Simulation summary

Compound	Symmetry	Theory	Remark	Result
CaInMg2	F-43m	r2SCAN	-	unit-cell volume (16 atoms) 397.3 Å³
GeHfNbSi	Pmm2	PBE	-	unit-cell volume (Z = 2) 140.0 Å³
rock salt GaTe	Fm-3m	SCAN	-	unit-cell volume 197.7 Å³; number of atoms in the cell 8; volume per atom 24.71 Å³
Pb3SSe3Zn	Cm	PBEsol	-	unit-cell volume (16 atoms) 431.5 Å³
La2O9Tm4	R-3	r2SCAN	-	unit-cell volume (hexagonal axes, 45 atoms) 736.7 Å³
GaN3Sc2	P2/m	PBEsol	-	unit-cell volume (Z = 2) 128.4 Å³
AsFeTa	P-62m	MS1	doubtful: it relaxed to a cell whose proportions differ from the given one's by over 8%	unit-cell volume (Z = 3) 126.7 Å³; volume per atom 14.08 Å³
CdHgS4Zn2	I-42m	HSE06	-	unit-cell volume 363.3 Å³; number of atoms in the cell 16
AlN8Zr7	Fm-3m	r2SCAN	-	unit-cell volume 746.2 Å³; number of formula units Z 4; volume per atom 11.66 Å³
As3Ga2In4Sb3	P-4m2	PBEsol	-	unit-cell volume 352.6 Å³; number of atoms in the cell 12
Cd3Hg2Se3Te2	Cm	r2SCAN	-	unit-cell volume 628.9 Å³; number of formula units Z 2
B6Pm	Pm-3m	r2SCAN	-	unit-cell volume (Z = 1) 69.86 Å³
RuSiZr	Pnma	r2SCAN	-	unit-cell volume 193.5 Å³; number of atoms in the cell 12
Pt3CoGeSi3	Pm	PET-OMat-S (machine-learned potential)	-	unit-cell volume (8 atoms) 118.2 Å³
LaCuOS	Cmme	MACE-MPA-0 (machine-learned potential)	-	unit-cell volume (Z = 4) 292.6 Å³
HfN5Ti5	C2/m	LDA	-	unit-cell volume 227.3 Å³; number of atoms in the cell 22
Ag	Fm-3m	LDA	-	unit-cell volume (4 atoms) 64.15 Å³; volume per atom 16.04 Å³
C2Ga2Nb3V	P3m1	PBEsol	-	unit-cell volume (8 atoms) 108.5 Å³; volume per atom 13.56 Å³
rock salt ClNa	Fm-3m	BLYP	-	unit-cell volume 189.9 Å³; number of atoms in the cell 8; volume per atom 23.74 Å³
LaLu3S4TeSe	P1	PBEsol	-	unit-cell volume (Z = 1) 278.2 Å³
CaSi2	I4/mmm	WC	-	unit-cell volume (6 atoms) 134.6 Å³
AgFe3	Pm-3m	MACE-MPA-0 (machine-learned potential)	-	unit-cell volume (Z = 1) 53.86 Å³; volume per atom 13.47 Å³
CrNi2S4	I-42m	r2SCAN+rVV10	-	unit-cell volume (Z = 2) 254.4 Å³
BW2	Pbcn	r2SCAN	-	unit-cell volume (Z = 4) 156.8 Å³
Ag3Co3CuRh	P-4m2	SevenNet-l3i5 (machine-learned potential)	-	unit-cell volume 113.4 Å³; number of atoms in the cell 8
AgY	R-3m	LDA	-	unit-cell volume (hexagonal axes, 6 atoms) 132.7 Å³; volume per atom 22.11 Å³
CoS	P4/nmm	r2SCAN+rVV10	-	unit-cell volume (4 atoms) 62.64 Å³
Ir2ScTa	I4/mmm	PBE	-	unit-cell volume (Z = 2) 132.1 Å³; volume per atom 16.51 Å³
dhcp Co	P63/mmc	r2SCAN	-	unit-cell volume 42.70 Å³; number of atoms in the cell 4; volume per atom 10.67 Å³
CrPt7	Fm-3m	r2SCAN	-	unit-cell volume 485.0 Å³; number of formula units Z 4; volume per atom 15.16 Å³
AlBaF7Zn	C2/c	r2SCAN	-	unit-cell volume (80 atoms) 1011 Å³
HI2La	R3m	HSE06+D3	-	unit-cell volume (hexagonal axes, Z = 3) 366.3 Å³